(NH$_4$)$_2$Fe(SO$_4$)$_2$·6H$_2$O [P2$_1$/c] was studied in r²SCAN+U+rVV10, where its electron effective mass along [101] equals 1.7 m₀, its m$_e$*[010] equals 1.7 m₀ and its effective electron mass at 21° to the [10$\bar{1}$] direction equals 1.8 m₀.
KMnScF6 [P-31c] was studied in r²SCAN+U, where its effective mass of electrons in the (001) plane equals 0.73 m₀ and its electron effective mass m$_e$* along the c direction equals 0.92 m₀.
TlY(CO$_3$)$_2$ [C2/c] was studied in r²SCAN, where its effective electron mass at 11° to the a* axis equals 1.1 m₀, its m$_e$*[010] equals 1.7 m₀ and its conduction-band effective mass at 11° from the c axis equals 5.5 m₀.
RbNdW$_2$O$_8$ [C2/c] was studied in r²SCAN, where its conduction-band effective mass at 17° from the a axis equals 3.0 m₀, its effective electron mass at 17° to the ab-plane normal equals 3.6 m₀ and its m$_e$*[010] equals 11 m₀.
Within r²SCAN+rVV10, AgBi$_2$Se$_3$Cl [P2$_1$/m] is found to have a m$_e$*[010] of 0.18 m₀, an effective electron mass at 3° to the [10$\bar{1}$] direction of 0.37 m₀ and an effective electron mass at 16° to the [101] direction of 0.52 m₀.
Within r²SCAN+rVV10, Ba$_2$PoI$_2$ [P$\bar{3}$m1] is found to have an effective mass of electrons in the (001) plane of 0.48 m₀ and an electron effective mass m$_e$* along the c direction of 0.55 m₀.
O3-type sodium cobalt oxide was studied in r²SCAN+U, where its effective mass of electrons in the (001) plane equals 1.1 m₀ and its electron effective mass m$_e$* along the c direction equals 2.0 m₀.
C10H8ClCuN2S [P-1] was studied in r²SCAN+rVV10, where its conduction-band effective mass at 5° from the a axis equals 4.1 m₀ and its effective electron mass at 8° to the [01$\bar{1}$] direction equals 10 m₀.
Bi$_2$CdO$_4$ [I4$_1$/amd] was studied in r²SCAN, where its effective mass of electrons in the (001) plane equals 1.8 m₀ and its electron effective mass m$_e$* along the c direction equals 1.2 m₀.
Na$_3$InAs$_2$ [P2$_1$/c] was studied in r²SCAN, where its effective electron mass at 7° to the [10$\bar{1}$] direction equals 0.10 m₀, its m$_e$*[010] equals 0.11 m₀ and its effective electron mass at 23° to the a* axis equals 0.12 m₀.
Li$_2$CoCl$_4$ [P2/m] was studied in r²SCAN+U, where its m$_e$*[010] equals 13 m₀.
Cd$_2$GeBr$_6$ [P$\bar{3}$1m] was studied in r²SCAN+rVV10, where its effective mass of electrons in the (001) plane equals 0.42 m₀ and its electron effective mass m$_e$* along the c direction equals 0.43 m₀.